Simulation summary

Crystal  Symmetry  Theory  net spin magnetization [T]
Ni12MoSb3  P4/mmm  r2SCAN + spin-orbit coupling  0.15
Pt8MnLa3  R3m  r2SCAN + spin-orbit coupling  0.24
VNaRb2F6  R-3m  r2SCAN + spin-orbit coupling  0.15
Ni5Co2Fe  Pbam  r2SCAN + spin-orbit coupling  1.36